{"formula": "TiCoPtAl", "sg": "P4mm", "xc": "PBEsol", "cell volume V [Å³]": 54.13, "number of formula units Z": 1, "volume per atom [Å³]": 13.53}
{"formula": "GeZrO₃", "sg": "R3m", "xc": "r²SCAN", "unit-cell volume (hexagonal axes) [Å³]": 215.5, "number of formula units Z": 3}
{"formula": "ZnAu₂Sb₂", "sg": "I4/mmm", "xc": "PBEsol", "volume of the unit cell (10 atoms) [Å³]": 221.0}
{"formula": "TeO3", "sg": "Pnna", "xc": "PET-OMAD-S (machine-learned potential)", "cell volume V (16 atoms) [Å³]": 222.0}